Computed values

Crystal & Symmetry & Case & Method & Remark & Result \\
\hline
P42/mnm ZnSb2O6(100) on Fd-3m Ge(100) & - & - & r²SCAN+rVV10 & - & separation work 2.02 J m⁻²; shortest nearest-neighbour distance across the interface 1.71 angstrom; interfacial dipole 2.39 eV \\
SrGa$_3$Al$_4$ & No. 123 & - & r²SCAN & - & volume-normalized absorption cross section of a small nanosphere in water (400–700 nm) 8.1 μm²/μm³; volume-normalized absorption cross section of a small nanosphere in water (700–1350 nm) 2.6 μm²/μm³ \\
HgMn(SCN)$_4$ & No. 82 & - & r²SCAN & - & EFG V$_{zz}$ (Mn) 1.96 ×10²¹ V/m²; EFG asymmetry (Mn) 0.00; Mn quadrupolar coupling magnitude 15.6 MHz; position of the highest-frequency peak in the manganese NQR spectrum 4.68 MHz; EFG asymmetry (C) 0.01 \\
MgInCrS$_4$ & No. 74 & - & HSE & - & calculated VBM–CBM gap 2.49 eV \\
La2MgGeO6 & R-3 & at 300 K & r²SCAN & - & ω at 50% κ$_{ph}$ accumulation 84 cm⁻¹; ω at 90% κ$_{ph}$ accumulation 431 cm⁻¹ \\
CuCd(SeO$_3$)$_2$ & No. 14 & - & r²SCAN & - & second-order elastic constant C$_{46}$ -2.8 GPa \\
C$_{10}$H$_8$CaF$_4$O$_6$ & No. 15 & - & r²SCAN+rVV10 shifted to the HSE06 gap & - & refractive index n for 589 nm light polarised at 43° to the c axis 1.48; refractive index at 589 nm for light polarized along b 1.64; n (λ = 589 nm, E at 32° to a) 1.67 \\
Co$_4$Mn$_{19}$S$_{14}$ & No. 115 & - & r²SCAN & - & magnetic moment 0.62 Bohr magnetons per atom \\
magnesium orthosilicate & No. 36 & substitutional ruthenium on the silicon site, 1/6 substitution & GGA-PBEsol & - & total magnetization of the cell 2 μB \\
MoAlB$_4$ & No. 71 & - & r²SCAN & - & unscreened plasma frequency 5.31 eV; root-mean-square Fermi velocity 5.88 ×10⁵ m/s; electrical resistivity times electron MFP 11.4 ×10⁻¹⁶ Ω m²; lowest Drude plasma frequency 4.41 eV; highest plasma frequency ω$_p$ in any direction 6.15 eV; resistivity–mean free path product along the best axis 8.96 ×10⁻¹⁶ Ω m² \\
lanthanum fluoride selenide & No. 194 & substitutional zirconium on the lanthanum site & r²SCAN with HSE06 band edges & further charges may be stable & zero-phonon line for hole capture in charge state 0 2.26 eV; structural relaxation energy after a defect of charge 0 captures a hole 0.60 eV; mean energy of the phonons coupled to hole capture by a centre of charge 0 24 meV; lower bound on the Huang–Rhys factor S for hole capture in charge state 0 24.9; classical NMP hole-capture barrier (initial charge state 0) 1.14 eV; photoluminescence peak energy for radiative recombination of a valence-band hole with the defect in charge state 0 1.66 eV \\
Mn$_5$AuS$_8$ & No. 216 & - & HSE & - & calculated band gap in one spin channel 1.65 eV \\
ScTiN & No. 62 & - & r²SCAN & - & magnetic moment 0.00 Bohr magnetons per atom \\
ScTiNiSi2 & C2/m & - & r²SCAN & - & shear modulus 84.9 GPa; modulus of elasticity 213 GPa; Poisson ratio 0.26; mass density 4.63 g/cm3; bulk modulus (K) 145 GPa; A$_U$ 0.11 \\
In6Se7 & P21/m & - & r²SCAN+rVV10 & may be too low, without LO-TO splitting & highest lattice vibrational frequency 225 cm⁻¹ \\
Ti$_4$AlN$_2$ & No. 63 & (023) facet & r²SCAN & - & surface energy per unit area 2.06 J m⁻² \\